Q: What does r2SCAN give for K2Mo3O10 in C2/c?
A: The cell volume V is 977.4 Å³, the number of atoms in the cell is 60 and the volume per atom is 16.29 Å³.

Q: What does rev-vdW-DF2 give for WI₅Br in C2/m?
A: The cell volume V is 977.5 Å³ and the number of atoms in the cell is 28.

Q: What does r²SCAN+U give for VO2 in Im-3m?
A: The cell volume V is 974.2 Å³ and the number of formula units Z is 12.

Q: What does r2SCAN give for PbSn2HgS4 in Cmmm?
A: The cell volume V is 385.4 Å³ and the number of atoms in the cell is 16.

Task: estimate the PET-OMat-S (machine-learned potential) result for FeCo3S8 in R-3.
Answer: cell volume V (hexagonal axes, 36 atoms) 494.3 Å³

Task: estimate the rev-vdW-DF2 result for Cs₃Sb₂Br₉ in P3̄m1.
Answer: cell volume V 518.6 Å³ and number of formula units Z 1

Q: What does PBEsol give for ScYB₄ in Pmmm?
A: The cell volume V is 65.09 Å³ and the number of formula units Z is 1.

Q: What does r2SCAN give for SmCsGeS₄ in P2₁2₁2₁?
A: The cell volume V is 801.9 Å³ and the number of formula units Z is 4.

Task: estimate the SG4 result for AgPt₄La in P6̄m2.
Answer: cell volume V (Z = 1) 111.1 Å³

Task: estimate the PET-MAD-S 1.6 (machine-learned potential) result for Sn₂Mo₁₅Se₁₉ in R3̄c.
Answer: cell volume V (hexagonal axes) 4851 Å³, number of formula units Z 6 and volume per atom 22.46 Å³

Q: What does HSE06 give for Nb₂NiO₆ in C2/m?
A: The cell volume V (Z = 2) is 218.1 Å³.

Q: What does PBE give for In₂PtSr in Cmcm?
A: The cell volume V is 403.3 Å³ and the number of formula units Z is 4.

Q: What does MS-B86bl give for rock-salt LaP in Fm3̄m?
A: The cell volume V (Z = 4) is 223.2 Å³.

Q: What does r2SCAN give for Be₂RbF₅ in P321?
A: The cell volume V is 115.0 Å³, the number of formula units Z is 1 and the volume per atom is 14.38 Å³.

Task: estimate the PET-OMat-S (machine-learned potential) result for MoW₃O₁₂ in P4/mmm.
Answer: cell volume V 227.8 Å³ and number of atoms in the cell 16

Task: estimate the PBE result for Al₂InSb₃ in P3m1.
Answer: cell volume V (6 atoms) 193.2 Å³